1. IrCrTiHf (I4/mmm, tetragonal): AM05 cell volume (16 atoms) 241.1 Å³
2. TlSrHg2 (Fm-3m): DFT-LDA cell volume (Z = 4) 393.6 Å³, volume per atom 24.60 Å³
3. Ni8As2P (Immm): r2SCAN meta-GGA cell volume (22 atoms) 251.2 Å³
4. Mg3SiS2F6 (P-3m1): rev-vdW-DF2 cell volume 158.7 Å³, number of atoms in the cell 12, volume per atom 13.23 Å³
5. TiPd2In (Fm-3m): HSE06 hybrid DFT cell volume (Z = 4) 261.8 Å³
6. Ti2P4Se (P-6m2, hexagonal): DFT-LDA cell volume (7 atoms) 151.5 Å³
7. HfCa2S2Se2 (I4/mmm, tetragonal): PET-OMat-S (machine-learned potential) cell volume (14 atoms) 360.1 Å³
8. WV3Ti2 (R-3m, rhombohedral): PET-OMAD-S (machine-learned potential) cell volume (hexagonal axes, 18 atoms) 268.7 Å³
9. B1 indium nitride: PW91 cell volume (Z = 4) 104.4 Å³
10. MoWS4 (P-6m2, hexagonal): DFT-LDA cell volume 101.2 Å³, number of formula units Z 1
11. ZnHg3S3Te (R3m, rhombohedral): HSE06 hybrid DFT cell volume (hexagonal axes) 636.3 Å³, number of atoms in the cell 24
12. HfVB2O6 (R-3, rhombohedral): r2SCAN+U cell volume (hexagonal axes) 302.7 Å³, number of formula units Z 3
13. VFe3Pt4 (Pmma): r2SCAN meta-GGA cell volume 224.0 Å³, number of formula units Z 2, volume per atom 14.00 Å³
14. Si2CNF (P3m1, trigonal): r2SCAN+rVV10 cell volume (Z = 1) 55.10 Å³
15. WO2 (Fm-3m): HSE06 hybrid DFT cell volume 116.3 Å³, number of atoms in the cell 12
16. CaO3 (Aea2, orthorhombic): r2SCAN meta-GGA cell volume (16 atoms) 192.8 Å³, volume per atom 12.05 Å³
17. In2PSb (R3m, rhombohedral): SevenNet-0 (machine-learned potential) cell volume (hexagonal axes) 376.6 Å³, number of formula units Z 3, volume per atom 31.39 Å³
18. SrI2 (I41/amd): r2SCAN+rVV10 cell volume (12 atoms) 571.4 Å³, volume per atom 47.62 Å³
19. AlFe2La2SiC (Cm, monoclinic): OFR2 cell volume (Z = 2) 250.4 Å³
20. W2ScNaO8 (P-3m1, trigonal): HSE06 hybrid DFT cell volume 192.0 Å³, number of formula units Z 1
21. WV (Pm-3m, cubic): HSE06 hybrid DFT cell volume 28.53 Å³, number of formula units Z 1, volume per atom 14.27 Å³
22. LuRb3Br6 (R-3, rhombohedral): SevenNet-0 (machine-learned potential) cell volume (hexagonal axes) 1232 Å³, number of atoms in the cell 30
23. La2GeSe (P4/mmm, tetragonal): r2SCAN+rVV10 cell volume (4 atoms) 117.2 Å³
24. PbZrTe3 (P4mm): MACE-MPA-0 (machine-learned potential) (remark: doubtful: it relaxed to a cell whose proportions differ from the given one's by over 8%) cell volume 192.1 Å³, number of atoms in the cell 5